Simulation summary

compound	symmetry	functional	result
Ag$_{2}$MnAsS$_{4}$	I$\bar{4}$	DFT-r2SCAN	As 4p electron count per atom (filled states) 2.6; S 3p electron count per atom (filled states) 4.8; occupied S 3p band centre relative to E$_{F}$ -3.65 eV
monoclinic Pb3(PO4)2	C2/c	r²SCAN+rVV10	O 2p electron count per atom (filled states) 5.0; mean energy of the filled oxygen 2p states measured from the valence band edge -2.90 eV